Q: What does TM give for Fr₂AgSbBr₂Cl₄ in I4/mmm, no. 139?
A: The cell volume is 632.9 Å³ and the number of formula units Z is 2.

Task: estimate the r2SCAN meta-GGA result for Sc₈As₃P₃S in R-3m, no. 166.
Answer: conventional cell volume (hexagonal axes, Z = 3) 909.5 Å³

Q: What does rev-vdW-DF2 give for AlB₅N₄P₂ in Cm, no. 8?
A: The unit-cell volume is 303.2 Å³ and the number of atoms in the cell is 24.

Task: estimate the r²SCAN+rVV10 result for ZrI2 in Pnma.
Answer: unit cell volume 387.5 Å³ and number of formula units Z 4